Crystal & Symmetry & System & Method & Remark & Result \\
\hline
Li4SrCu3F12 & Im-3, No. 204 & - & r2SCAN & - & energy of formation -2.7 eV per atom \\
Nb3Te0.5Bi0.5 & Pm-3n, No. 223 & disordered solid solution & r2SCAN & - & mixing energy -5.0 meV/atom; interaction parameter -0.080 eV per shared site; density 9.92 g/cm³; volume above Vegard's law -0.1 % \\
Ba4SbAsCl2 & P2/m, No. 10 & - & r²SCAN+rVV10 & - & distance to the next valence band 0.08 eV \\
Y2ScCrS6 & P21/c & (10-1) surface, ending in S over S and S, from the bulk band edges & HSE06 & - & surface ionization energy 6.2 eV \\
Ti2Pd2AlSb & I-42d, No. 122 & Ti vacancy (VTi) & HSE06 & - & transition level above valence band (-3/-4) 0.71 eV; transition level below conduction band (-3/-4) 0.16 eV \\
HfGaZn & Imma, No. 74 & - & r2SCAN & - & volume 16 Å³ per atom \\
Cu2GeF6 & P42/mnm, No. 136 & - & r2SCAN & - & field gradient Vzz (Cu) 1.43 ×10²¹ V/m²; field gradient's asymmetry (Cu) 0.28; quadrupole coupling size (Cu) 7.59 MHz; highest NQR line (Cu) 3.84 MHz; field gradient Vzz (Ge) 0.46 ×10²¹ V/m²; field gradient's asymmetry (Ge) 0.22 \\
scheelite-type sodium pertechnetate & - & at 300 kelvin & r2SCAN & - & lattice thermal conductivity 0.89 W/(m K); lattice thermal conductivity in 100 nm grains 0.85 W/(m K); lattice thermal diffusivity 0.39 mm²/s; isochoric heat capacity 2.30 MJ/(m³ K) \\
Gd3Ni5Al19 & Cmcm, No. 63 & - & r2SCAN & - & net moment 0.0 μB per atom \\
AgCd2AlTe4 & I-42m, No. 121 & - & r²SCAN+rVV10 & - & elastic constant (C11) 58.9 GPa; elastic constant (C12) 39.1 GPa; elastic constant (C13) 40.1 GPa; elastic constant (C33) 56.4 GPa; elastic constant (C44) 21.0 GPa; elastic constant (C66) 20.9 GPa \\
GeIn2S2Te2 & R3m & on the lattice of SnIn2S2Te2 & vdW-DF3-opt2 & - & density of states within about 0.2 eV of the Fermi level 0.277 states/eV per atom \\
BiSc2SbO8 & Cmmm, No. 65 & - & r2SCAN & - & bulk over shear modulus 2.01; longitudinal sound speed 6.96 km/s; transverse sound speed 3.81 km/s; mean sound speed 4.24 km/s; Debye temperature 546 K; minimum lattice thermal conductivity 1.5 W/(m K) \\
X1-La2SiO5 (010) with a tetragonal TaO2 (110) overlayer & - & - & r²SCAN+rVV10 & - & shortest distance across 2.06 Å; interface dipole 0.982 eV \\
HgZn5Te6 & P3m1, No. 156 & - & r2SCAN & without LO-TO splitting & top optical phonon 197 cm⁻¹ \\
WCrRuPt & Pmmm, No. 47 & - & r2SCAN & - & field gradient's asymmetry (W) 0.67; field gradient Vzz (Cr) -0.93 ×10²¹ V/m²; field gradient's asymmetry (Cr) 0.04; quadrupole coupling size (Cr) 3.37 MHz; highest NQR line (Cr) 1.69 MHz \\
melt-quenched amorphous W70Si20P10 & - & - & r2SCAN & a learned potential made the glass & density 15.0 g/cm³ \\